Computed values

PBEsol run on Ga₃AlPAs₃ (space group Pmm2), +1.5% biaxial strain parallel to (001) finished: E_strain = 3.547 meV atom⁻¹, average in-plane stress (tensile positive) = 1.687 GPa
HSE06, corrected for spin-orbit coupling run on Bi₂Ge₃O₉ (space group P6₃/m) finished: calculated minimum vertical gap between the valence and conduction bands = 4.53 eV
r²SCAN's bands fitted to HSE06's (without spin-orbit coupling) run on ordered Cd₀.₈Zn₀.₂Te (space group R3m), temperature: 600, bands: hse06, doping: 21 finished: signed HSE06 gap of the bands employed (negative when valence and conduction bands overlap) = 1.59 eV
r2SCAN run on Sc₂HfGa₂ (space group P4/mbm) (remark: metallic, and in good metals electrons carry most of the heat) finished: ratio of bulk modulus to shear modulus = 1.69, speed of sound (longitudinal) = 4.98 km/s, transverse sound velocity = 2.87 km/s, average sound velocity = 3.18 km/s, Debye temperature (ΘD) = 350 K, amorphous limit of the lattice thermal conductivity = 0.81 W/(m·K)
r²SCAN+U+rVV10 run on KCdFeCl₅ (space group C2/c) finished: E_hull = 51 meV atom⁻¹, crystal density = 2.98 g/cm^3
r²SCAN+rVV10 shifted to the HSE06 gap run on C3H6Cl4N3O2P3 (space group Cmc21) finished: E_onset (direct absorption, α = 1/μm) = 6.08 eV, calculated E_onset − Eg = 0.31 eV, E_onset (direct absorption, α = 10/μm) = 7.48 eV, direct contribution to the absorption coefficient at 589 nm = 0.00 per μm, maximum theoretical PV efficiency for a 0.5-micrometer-thick absorber (direct absorption only) = 0.0 %
r²SCAN+U run on Mn3SnO8 (space group R-3m) finished: electron effective mass m* = 2.20 m_e
r2SCAN run on D019 Co₃Pt finished: worst-axis resistivity scaling figure of merit ρ0 × λ = 13.1 ×10⁻¹⁶ Ω m², spin polarization of the current = 78 %